According to PET-OMAD-S (machine-learned potential), YScInN3 (P3m1) has a cell volume V of 75.80 Å³ and a number of atoms in the cell of 6.

At the BLYP level, AgB (I4/mmm) shows a cell volume V of 123.9 Å³ and a number of formula units Z of 4.